DFT results

compound, space group, functional, result
Cu2MnO5, "P-1, #2", r2SCAN+U shifted to the HSE06 gap, refractive index n (λ → ∞) 3.33; high-frequency dielectric constant ε∞ 11.1; refractive index at 589 nm 2.65; birefringence in the long-wavelength limit 0.635; 589 nm birefringence 1.550; direct optical absorption onset E_onset at 1 μm⁻¹ 1.35 eV
Li3FeRhO5, "P-1, #2", r2SCAN+U shifted to the HSE06 gap, refractive index n (λ → ∞) 2.60; high-frequency dielectric constant ε∞ 6.78; refractive index at 589 nm 2.05; birefringence in the long-wavelength limit 0.591; 589 nm birefringence 0.771; direct optical absorption onset E_onset at 1 μm⁻¹ 1.78 eV
Cu2MgIn2S5, "Cm, #8", r2SCAN shifted to the HSE06 gap, refractive index n (λ → ∞) 2.53; high-frequency dielectric constant ε∞ 6.40; refractive index at 589 nm 2.69; birefringence in the long-wavelength limit 0.076; 589 nm birefringence 0.179; direct optical absorption onset E_onset at 1 μm⁻¹ 1.40 eV
FrH2I, "Pmmn, #59", r2SCAN shifted to the HSE06 gap + spin-orbit coupling, refractive index n (λ → ∞) 1.72; high-frequency dielectric constant ε∞ 2.97; refractive index at 589 nm 1.76; birefringence in the long-wavelength limit 0.044; 589 nm birefringence 0.049; constringence 27
AgCu4(AsO4)3, "C2/c, #15", r2SCAN shifted to the HSE06 gap, refractive index n (λ → ∞) 1.96; high-frequency dielectric constant ε∞ 3.85; refractive index at 589 nm 2.03; birefringence in the long-wavelength limit 0.211; 589 nm birefringence 0.261; constringence 16
C12H13N3S, "P-1, #2", r2SCAN+rVV10 shifted to the HSE06 gap, refractive index n (λ → ∞) 1.84; high-frequency dielectric constant ε∞ 3.39; refractive index at 589 nm 1.91; birefringence in the long-wavelength limit 0.470; 589 nm birefringence 0.561; constringence 16
RbBiCo2Cl8, "R-3, #148", r2SCAN+U+rVV10 shifted to the HSE06 gap, refractive index n (λ → ∞) 1.87; high-frequency dielectric constant ε∞ 3.51; refractive index at 589 nm 1.93; birefringence in the long-wavelength limit 0.021; 589 nm birefringence 0.026; constringence 23
ordered Na1.5Li0.5PaSe3, "C2/m, #12", r2SCAN+rVV10 shifted to the HSE06 gap, refractive index n (λ → ∞) 2.27; high-frequency dielectric constant ε∞ 5.14; refractive index at 589 nm 2.41; birefringence in the long-wavelength limit 0.121; 589 nm birefringence 0.161; direct optical absorption onset E_onset at 1 μm⁻¹ 2.25 eV
URuH6, "R-3m, #166", r2SCAN shifted to the HSE06 gap, refractive index n (λ → ∞) 2.85; high-frequency dielectric constant ε∞ 8.10; refractive index at 589 nm 3.06; birefringence in the long-wavelength limit 0.109; 589 nm birefringence 0.122; direct optical absorption onset E_onset at 1 μm⁻¹ 2.44 eV
AgNi2AsO6, R3, r2SCAN+U shifted to the HSE06 gap, refractive index n (λ → ∞) 3.45; high-frequency dielectric constant ε∞ 11.9; refractive index at 589 nm 2.40; birefringence in the long-wavelength limit 0.322; 589 nm birefringence 0.454; direct optical absorption onset E_onset at 1 μm⁻¹ 1.23 eV
CsRb2AgS2, "Pnnm, #58", r2SCAN+rVV10 shifted to the HSE06 gap, refractive index n (λ → ∞) 1.95; high-frequency dielectric constant ε∞ 3.81; refractive index at 589 nm 2.04; birefringence in the long-wavelength limit 0.151; 589 nm birefringence 0.185; constringence 15
CsCaBi, "P4/nmm, #129", r2SCAN shifted to the HSE06 gap + spin-orbit coupling, refractive index n (λ → ∞) 2.66; high-frequency dielectric constant ε∞ 7.06; refractive index at 589 nm 3.43; birefringence in the long-wavelength limit 0.010; 589 nm birefringence 0.035; direct optical absorption onset E_onset at 1 μm⁻¹ 1.51 eV
NaAg2ICl8, "P2/m, #10", r2SCAN+rVV10 shifted to the HSE06 gap, refractive index n (λ → ∞) 2.28; high-frequency dielectric constant ε∞ 5.21; refractive index at 589 nm 1.60; birefringence in the long-wavelength limit 0.963; 589 nm birefringence 0.451; direct optical absorption onset E_onset at 1 μm⁻¹ 1.63 eV
Li2CaAt4, "C2/m, #12", r2SCAN+rVV10 shifted to the HSE06 gap, refractive index n (λ → ∞) 2.13; high-frequency dielectric constant ε∞ 4.55; refractive index at 589 nm 2.23; birefringence in the long-wavelength limit 0.011; 589 nm birefringence 0.013; constringence 16
CsYSe2, "P6_3/mmc, #194", r2SCAN+rVV10 shifted to the HSE06 gap, refractive index n (λ → ∞) 2.26; high-frequency dielectric constant ε∞ 5.12; refractive index at 589 nm 2.40; birefringence in the long-wavelength limit 0.055; 589 nm birefringence 0.076; constringence 12
TlInAs2O7, "P-1, #2", r2SCAN shifted to the HSE06 gap, refractive index n (λ → ∞) 1.83; high-frequency dielectric constant ε∞ 3.35; refractive index at 589 nm 1.87; birefringence in the long-wavelength limit 0.016; 589 nm birefringence 0.017; constringence 33